{"compound": "GeSb₂SeTe₃", "space_group": "Pm, No. 6", "method": "HSE06@PBE", "calculated bandgap [eV]": 0.51}
{"compound": "PSbSnSr₂", "space_group": "P2₁/m, No. 11", "system": "free holes", "method": "HSE06 + spin-orbit coupling", "900 K Seebeck coefficient when doped to 1e+18 carriers per cubic centimeter [μV K⁻¹]": 73, "900 K Seebeck coefficient when doped to 1e+19 carriers per cubic centimeter [μV K⁻¹]": 474, "900 K Seebeck coefficient when doped to 1e+20 carriers per cubic centimeter [μV K⁻¹]": 290, "900 K Seebeck coefficient when doped to 1e+21 carriers per cubic centimeter [μV K⁻¹]": 84}
{"compound": "InGa7Te2Se6", "space_group": "P1", "system": "neutral Ga vacancy (site 1 of 7), 32-atom cell", "method": "HSE06+D3(BJ)", "remark": "doubtful", "net μ_spin per cell [Bohr magnetons]": 0.500, "highest spin moment of any atom [Bohr magnetons]": 0.065}
{"compound": "sodium calcium tin arsenide Na₂CaSnAs₂", "space_group": "Pmc2₁, No. 26", "method": "r2SCAN+rVV10", "average Bader volume of Na [Å3]": 10.6, "average Bader volume of Ca [Å3]": 14.9, "average Bader volume of Sn [Å3]": 32.7, "average Bader volume of As [Å3]": 41.0}